Cd2AsI (P3m1, trigonal) by r2SCAN+rVV10 => conventional cell volume (Z = 1) 132.1 Å³, volume per atom 33.02 Å³
NbC (P-6m2, hexagonal) by PBE+rVV10L => volume of the unit cell 23.10 Å³, number of atoms in the cell 2
K2NpSbO6 (Fm-3m, cubic) by r2SCAN meta-GGA => unit cell volume (Z = 4) 563.2 Å³, volume per atom 14.08 Å³
Ga6AlPSb6 (Imm2, orthorhombic) by r2SCAN meta-GGA => unit cell volume 769.7 Å³, number of atoms in the cell 28
double perovskite Ca2AlTaO6 by HSE06+D3 => unit cell volume (Z = 2) 215.6 Å³
CoCuSi4 (R-3m) by DFT (PBEsol) => cell volume V (hexagonal axes) 242.0 Å³, number of formula units Z 3, volume per atom 13.45 Å³
Hf2TaZr3GaBi2 (Amm2, orthorhombic) by DFT (PBEsol) => cell volume (18 atoms) 383.8 Å³
AuIn3 (C2/m, monoclinic) by DFT (PBEsol) => cell volume V 186.7 Å³, number of formula units Z 2
GeTiO4 (P-6m2) by DFT (PBEsol) => cell volume (Z = 2) 275.2 Å³, volume per atom 22.93 Å³
Ba3SnO (Imma, orthorhombic) by MACE-MPA-0 (machine-learned potential) => volume of the unit cell 663.2 Å³, number of atoms in the cell 20
Li2UO3 (C2/m, monoclinic) by SevenNet-0 (machine-learned potential) => unit cell volume (Z = 4) 288.7 Å³
Zr3S2Se4 (P3m1, trigonal) by rVV10 => unit cell volume (9 atoms) 225.3 Å³, volume per atom 25.04 Å³